First-principles data

When CoLiAs (Pnma) (element: Li) is calculated with a learned potential, harmonic, on a structure that the potential relaxed and DFT didn't, the MLIP ratio of the top to the bottom of the first phonon gap (1 if gapless) is 1, the zero-point energy from a machine-learned potential is 44.8 meV/atom, the vibrational entropy at 298 K by a learned potential is 75.3 J/(mol K), the average vibrational frequency of Li from a machine-learning potential is 322 cm-1 and the single-axis rms vibrational amplitude of lithium at 298 K with a machine learning interatomic potential is 0.121 Å.

When Al₂CaSi₂ (P-3m1) is calculated with PET-OMAD-S (machine-learned potential), the minimum optical phonon frequency ω_min at the Γ point (imaginary modes negative) is 120.2 cm-1, the orientation-averaged linear thermal expansion coefficient α_L(300 K) is 8.005 ppm/°C, the α_⊥c(300 K) is 8.279 ppm/°C, the CTE ∥ c at 300 K is 7.457 ppm/°C, the mean Gruneisen parameter ⟨γ⟩ (300 K) is 0.767 and the C_p at 300 K is 111.05 J/(mol K).